DFT results

At the r²SCAN level, orthorhombic RhPtSn in Pnma shows a ρ of 14.01 g/cm^3, an energy relative to competing phases of 43 meV per atom, a cohesive energy of the solid of 5.15 eV per atom and a density of states at the Fermi level of 0.53 per eV per atom.